- SrMg3Pt2 [C2/m]: DFT (r2SCAN) lightness in the CIE L*a*b* color space 85, CIE a* -3, yellowness (b*) 13, chroma (C*<sub>ab</sub>) 13
- CoHf<sub>2</sub>Rh [P4/mmm, No. 123]: DFT (r2SCAN) lightness in the CIE L*a*b* color space 72, CIE a* 5, yellowness (b*) -2, chroma (C*<sub>ab</sub>) 5
- Ti2ZnSn [I4/mmm]: DFT (r2SCAN) lightness in the CIE L*a*b* color space 75, CIE a* 0.00, yellowness (b*) 3, chroma (C*<sub>ab</sub>) 3
- BaSrAg3 [Cmcm]: DFT (r2SCAN) lightness in the CIE L*a*b* color space 81, CIE a* 0.00, yellowness (b*) 3, chroma (C*<sub>ab</sub>) 3
- Cu<sub>2</sub>FeNi<sub>5</sub> [I4/mmm, No. 139]: DFT (r2SCAN) lightness in the CIE L*a*b* color space 86, CIE a* 1, yellowness (b*) 4, chroma (C*<sub>ab</sub>) 4
- Fe<sub>2</sub>MnPt [I4/mmm, No. 139]: DFT (r2SCAN) lightness in the CIE L*a*b* color space 80, CIE a* 0.00, yellowness (b*) 0.00, chroma (C*<sub>ab</sub>) 0.00
- La6SnSb [P4/mmm]: DFT (r2SCAN) lightness in the CIE L*a*b* color space 82, CIE a* 1, yellowness (b*) 13, chroma (C*<sub>ab</sub>) 13
- CuRhRuTa [F-43m, No. 216]: DFT (r2SCAN) lightness in the CIE L*a*b* color space 77, CIE a* 0.00, yellowness (b*) -4, chroma (C*<sub>ab</sub>) 4
- NiO<sub>4</sub>Sb [I4<sub>1</sub>md, No. 109]: r2SCAN+U lightness in the CIE L*a*b* color space 47, CIE a* 26, yellowness (b*) 12, chroma (C*<sub>ab</sub>) 28
- Ni4Pt3 [I4/mmm]: DFT (r2SCAN) lightness in the CIE L*a*b* color space 86, CIE a* 1, yellowness (b*) 4, chroma (C*<sub>ab</sub>) 5
- ordered Ta<sub>0.5</sub>Nb<sub>2.5</sub>Ru<sub>2</sub> [C2/m, No. 12]: DFT (r2SCAN) lightness in the CIE L*a*b* color space 83, CIE a* -1, yellowness (b*) 1, chroma (C*<sub>ab</sub>) 1
- Ni<sub>2</sub>PdSc<sub>2</sub> [P4/mbm, No. 127]: DFT (r2SCAN) lightness in the CIE L*a*b* color space 81, CIE a* 0.00, yellowness (b*) 7, chroma (C*<sub>ab</sub>) 7
- Ca<sub>2</sub>Ga<sub>10</sub>Pd [I4/mmm, No. 139]: DFT (r2SCAN) lightness in the CIE L*a*b* color space 83, CIE a* -2, yellowness (b*) 1, chroma (C*<sub>ab</sub>) 2
- CN<sub>7</sub>Ti<sub>8</sub> [Fm-3m, No. 225]: DFT (r2SCAN) lightness in the CIE L*a*b* color space 74, CIE a* 25, yellowness (b*) 36, chroma (C*<sub>ab</sub>) 43
- Ga<sub>2</sub>La<sub>3</sub>Zn<sub>9</sub> [Immm, No. 71]: DFT (r2SCAN) lightness in the CIE L*a*b* color space 84, CIE a* 0.00, yellowness (b*) 0.00, chroma (C*<sub>ab</sub>) 0.00
- CaIn<sub>4</sub>Mg<sub>15</sub> [P4/mmm, No. 123]: DFT (r2SCAN) lightness in the CIE L*a*b* color space 93, CIE a* 0.00, yellowness (b*) -1, chroma (C*<sub>ab</sub>) 1
- MgSc3Hf2N6 [C2/m]: DFT (r2SCAN) lightness in the CIE L*a*b* color space 46, CIE a* -3, yellowness (b*) -18, chroma (C*<sub>ab</sub>) 19
- FeHfTi [Imma, No. 74]: DFT (r2SCAN) lightness in the CIE L*a*b* color space 81, CIE a* -2, yellowness (b*) 4, chroma (C*<sub>ab</sub>) 4
- MnPt<sub>5</sub>Si [P4/mmm, No. 123]: DFT (r2SCAN) lightness in the CIE L*a*b* color space 81, CIE a* 1, yellowness (b*) 0.00, chroma (C*<sub>ab</sub>) 1
- Ir<sub>5</sub>SbSc<sub>2</sub> [Pbam, No. 55]: DFT (r2SCAN) lightness in the CIE L*a*b* color space 81, CIE a* -1, yellowness (b*) 0.00, chroma (C*<sub>ab</sub>) 1
- Mg<sub>2</sub>NiPd<sub>2</sub>Sc<sub>5</sub> [P4/mbm, No. 127]: DFT (r2SCAN) lightness in the CIE L*a*b* color space 79, CIE a* 1, yellowness (b*) 6, chroma (C*<sub>ab</sub>) 6
- Al<sub>3</sub>LaPt<sub>2</sub> [C2/m, No. 12]: DFT (r2SCAN) lightness in the CIE L*a*b* color space 77, CIE a* 5, yellowness (b*) 8, chroma (C*<sub>ab</sub>) 10
- ordered NiSb<sub>0.75</sub>As<sub>0.25</sub> [P-6m2, No. 187]: DFT (r2SCAN) lightness in the CIE L*a*b* color space 80, CIE a* 0.00, yellowness (b*) 21, chroma (C*<sub>ab</sub>) 21
- AgCu<sub>4</sub>Ho [F-43m, No. 216]: DFT (r2SCAN) lightness in the CIE L*a*b* color space 82, CIE a* -5, yellowness (b*) 7, chroma (C*<sub>ab</sub>) 8
- Sr2Pt [C2/m]: r2SCAN+rVV10 lightness in the CIE L*a*b* color space 72, CIE a* 0.00, yellowness (b*) 14, chroma (C*<sub>ab</sub>) 14
- Hf<sub>4</sub>MoPd [P4/mmm, No. 123]: DFT (r2SCAN) lightness in the CIE L*a*b* color space 77, CIE a* 1, yellowness (b*) -4, chroma (C*<sub>ab</sub>) 4
- As<sub>3</sub>GeMgRh<sub>6</sub> [P-6m2, No. 187]: DFT (r2SCAN) lightness in the CIE L*a*b* color space 75, CIE a* 3, yellowness (b*) -1, chroma (C*<sub>ab</sub>) 3
- Ir<sub>3</sub>SiZr<sub>2</sub> [R-3m, No. 166]: DFT (r2SCAN) lightness in the CIE L*a*b* color space 78, CIE a* -1, yellowness (b*) 5, chroma (C*<sub>ab</sub>) 5
- DyTl [Pm-3m, No. 221]: DFT (r2SCAN) lightness in the CIE L*a*b* color space 84, CIE a* -2, yellowness (b*) 0.00, chroma (C*<sub>ab</sub>) 2
- GaMg<sub>6</sub>Sn<sub>2</sub> [Immm, No. 71]: DFT (r2SCAN) lightness in the CIE L*a*b* color space 77, CIE a* -2, yellowness (b*) -16, chroma (C*<sub>ab</sub>) 16
- GaSe<sub>3</sub>Te<sub>4</sub>Y<sub>8</sub> [R-3m, No. 166]: r2SCAN+rVV10 lightness in the CIE L*a*b* color space 60, CIE a* 5, yellowness (b*) 6, chroma (C*<sub>ab</sub>) 8
- Al<sub>2</sub>Ba<sub>2</sub>Ge<sub>2</sub>Sr [Immm, No. 71]: DFT (r2SCAN) lightness in the CIE L*a*b* color space 71, CIE a* 1, yellowness (b*) -2, chroma (C*<sub>ab</sub>) 2